Simulation summary

* Sc5SnSe4 in I4/m: r2SCAN Re εr at 633 nm wavelength 5.1, Im(ε) at 633 nm 9.7
* Y₂HfN₃ in Immm: r2SCAN Re εr at 633 nm wavelength -1.2, Im(ε) at 633 nm 0.71
* Y₂MgZrO in P4/mmm: r2SCAN Re εr at 633 nm wavelength 2.3, Im(ε) at 633 nm 16
* Ti₃Ni₂Pd in P4/mmm: r2SCAN Re εr at 633 nm wavelength 1.1, Im(ε) at 633 nm 12
* ordered Sr₀.₅Ca₀.₅NiAs in P3̄m1: r2SCAN Re εr at 633 nm wavelength -0.08, Im(ε) at 633 nm 4.9
* ScRu₂RhGa₄ in R3̄m: r2SCAN Re εr at 633 nm wavelength 2.9, Im(ε) at 633 nm 20
* La3Ni7Zn2 in R-3m: r2SCAN Re εr at 633 nm wavelength -4.1, Im(ε) at 633 nm 21
* ZnGa₈Al₂ in C2/m: r2SCAN Re εr at 633 nm wavelength -49, Im(ε) at 633 nm 27
* LaSc₃ in P6̄m2: r2SCAN Re εr at 633 nm wavelength -9.7, Im(ε) at 633 nm 22
* Sr₃Au₃In₈ in Immm: r2SCAN Re εr at 633 nm wavelength -4.1, Im(ε) at 633 nm 26
* MgGaAl₃ in P2₁/m: r2SCAN Re εr at 633 nm wavelength -37, Im(ε) at 633 nm 37
* ScSe in P6₃/mmc: r2SCAN Re εr at 633 nm wavelength 1.5, Im(ε) at 633 nm 12
* Ti₃PN₂ in P6₃/mmc: r2SCAN Re εr at 633 nm wavelength -17, Im(ε) at 633 nm 16
* SrCaTiNbO₆ in F4̄3m: r²SCAN+U Re εr at 633 nm wavelength 1.5, Im(ε) at 633 nm 0.18
* K₃Nb₈O₂₁ in P6₃/mcm: r2SCAN Re εr at 633 nm wavelength 4.6, Im(ε) at 633 nm 0.44
* Co2ZrGe in Fm-3m: r2SCAN Re εr at 633 nm wavelength 28, Im(ε) at 633 nm 12
* LaPtAl₅ in P4/mmm: r2SCAN Re εr at 633 nm wavelength 1.9, Im(ε) at 633 nm 18
* TaRhCu₂ in I4̄m2: r2SCAN Re εr at 633 nm wavelength 9.5, Im(ε) at 633 nm 24
* Ba₂Au₃Zn₄Sn in P4̄m2: r2SCAN Re εr at 633 nm wavelength -9.5, Im(ε) at 633 nm 20
* BaHgSn in P6₃/mmc: r2SCAN Re εr at 633 nm wavelength -6.9, Im(ε) at 633 nm 16
* Hf3ZrCN3 in Pm-3m: r2SCAN Re εr at 633 nm wavelength -10, Im(ε) at 633 nm 3.0
* Ca4AgGa in P4/mmm: r2SCAN Re εr at 633 nm wavelength -9.2, Im(ε) at 633 nm 5.4
* MgAg8Ga4 in C2/m: r2SCAN Re εr at 633 nm wavelength -18, Im(ε) at 633 nm 17
* Sc₂AgAu in Fm3̄m: r2SCAN Re εr at 633 nm wavelength -2.2, Im(ε) at 633 nm 5.4
* LaNi₂Si₂ in P4/nmm: r2SCAN Re εr at 633 nm wavelength 0.08, Im(ε) at 633 nm 13
* La₃CoBi in Pm3̄m: r²SCAN+rVV10 Re εr at 633 nm wavelength 5.3, Im(ε) at 633 nm 13
* Y₂Pt₂Ga in C2/c: r2SCAN Re εr at 633 nm wavelength -4.9, Im(ε) at 633 nm 16
* Ti₄ZnAlC₂ in P6̄m2: r2SCAN Re εr at 633 nm wavelength 4.2, Im(ε) at 633 nm 12
* BaAu₃Bi in C2/m: r²SCAN+rVV10 Re εr at 633 nm wavelength -4.3, Im(ε) at 633 nm 16
* Ba₃Te₂ in R3̄m: r²SCAN+rVV10 Re εr at 633 nm wavelength 4.3, Im(ε) at 633 nm 1.0
* Heusler Ru2TiGa in Fm-3m: r2SCAN Re εr at 633 nm wavelength 21, Im(ε) at 633 nm 21
* orthorhombic YPdAl: r2SCAN Re εr at 633 nm wavelength -2.1, Im(ε) at 633 nm 18